Simulation summary

Tl₂CuBr₃Cl (Immm) | r2SCAN+rVV10 | hull distance: 21 meV atom⁻¹ | cohesive energy of the solid: 2.88 eV per atom | D(E_F): 0.15 per eV per atom | γ_band: 2.45 mJ/(mol K²) | crystal density: 6.29 g/cm³ | formation energy with SOC: -0.741 eV per atom
MnCoAlB₂ (Amm2) | DFT-r2SCAN | hull distance: 88 meV atom⁻¹ | cohesive energy of the solid: 5.12 eV per atom | D(E_F): 0.46 per eV per atom | γ_band: 5.40 mJ/(mol K²) | crystal density: 5.87 g/cm³
ordered Hf₀.₅Ti₂.₅N₂ (C2/m) | DFT-r2SCAN | hull distance: 78 meV atom⁻¹ | cohesive energy of the solid: 6.49 eV per atom | D(E_F): 0.51 per eV per atom | γ_band: 6.00 mJ/(mol K²) | crystal density: 6.68 g/cm³ | formation energy with SOC: -1.597 eV per atom
CaRhCu (Imma) | DFT-r2SCAN | hull distance: 0.0 meV atom⁻¹ | cohesive energy of the solid: 4.16 eV per atom | D(E_F): 0.64 per eV per atom | γ_band: 4.50 mJ/(mol K²) | crystal density: 6.74 g/cm³
Bi₄CrS₇ (C2/m) | DFT-r2SCAN | hull distance: 55 meV atom⁻¹ | cohesive energy of the solid: 3.27 eV per atom | D(E_F): 0.03 per eV per atom | γ_band: 0.8 mJ/(mol K²) | crystal density: 6.27 g/cm³ | formation energy with SOC: -0.390 eV per atom
Ba₂RhGa₃ (P6₃/mmc) | DFT-r2SCAN | hull distance: 90 meV atom⁻¹ | cohesive energy of the solid: 3.53 eV per atom | D(E_F): 0.61 per eV per atom | γ_band: 8.58 mJ/(mol K²) | crystal density: 6.62 g/cm³
Cu2ZrGa (Fm-3m) | DFT-r2SCAN | hull distance: 61 meV atom⁻¹ | cohesive energy of the solid: 4.41 eV per atom | D(E_F): 0.28 per eV per atom | γ_band: 2.68 mJ/(mol K²) | crystal density: 8.10 g/cm³
VNi₁₄Pt (P4/mmm) | DFT-r2SCAN | hull distance: 62 meV atom⁻¹ | cohesive energy of the solid: 4.75 eV per atom | D(E_F): 1.40 per eV per atom | γ_band: 53.0 mJ/(mol K²) | crystal density: 10.1 g/cm³ | formation energy with SOC: -0.034 eV per atom
Sc₄V₂Zn₃C₃ (C2/c) | DFT-r2SCAN | hull distance: 92 meV atom⁻¹ | cohesive energy of the solid: 4.89 eV per atom | D(E_F): 0.48 per eV per atom | γ_band: 13.4 mJ/(mol K²) | crystal density: 4.81 g/cm³
K₃Y₂HfS₆ (C2/m) | DFT-r2SCAN | hull distance: 34 meV atom⁻¹ | cohesive energy of the solid: 4.90 eV per atom | D(E_F): 0.35 per eV per atom | γ_band: 9.8 mJ/(mol K²) | crystal density: 3.77 g/cm³ | formation energy with SOC: -1.996 eV per atom
La₄Ni₂Zn₃ (P2/m) | DFT-r2SCAN | hull distance: 2 meV atom⁻¹ | cohesive energy of the solid: 3.60 eV per atom | D(E_F): 0.72 per eV per atom | γ_band: 15.21 mJ/(mol K²) | crystal density: 6.85 g/cm³
SrLa₂Ag₆ (P6/mmm) | DFT-r2SCAN | hull distance: 22 meV atom⁻¹ | cohesive energy of the solid: 3.26 eV per atom | D(E_F): 0.70 per eV per atom | γ_band: 14.76 mJ/(mol K²) | crystal density: 7.39 g/cm³
Ta4NiGa (I422) | DFT-r2SCAN | hull distance: 35 meV atom⁻¹ | cohesive energy of the solid: 6.80 eV per atom | D(E_F): 0.91 per eV per atom | γ_band: 12.84 mJ/(mol K²) | crystal density: 14.62 g/cm³ | formation energy with SOC: -0.260 eV per atom
Zr₂GeAsTe₂ (P4̄m2) | r2SCAN+rVV10 | hull distance: 16 meV atom⁻¹ | cohesive energy of the solid: 4.99 eV per atom | D(E_F): 0.25 per eV per atom | γ_band: 3.54 mJ/(mol K²) | crystal density: 6.84 g/cm³ | formation energy with SOC: -0.974 eV per atom
CeGdS₂ (R3̄m) | DFT-r2SCAN | hull distance: 0.0 meV atom⁻¹ | cohesive energy of the solid: 5.79 eV per atom | D(E_F): 0.70 per eV per atom | γ_band: 6.56 mJ/(mol K²) | crystal density: 6.50 g/cm³
Ca2Pt4Ge3 (Cmce) | DFT-r2SCAN | hull distance: 49 meV atom⁻¹ | cohesive energy of the solid: 5.11 eV per atom | D(E_F): 0.44 per eV per atom | γ_band: 9.27 mJ/(mol K²) | crystal density: 11.11 g/cm³ | formation energy with SOC: -0.800 eV per atom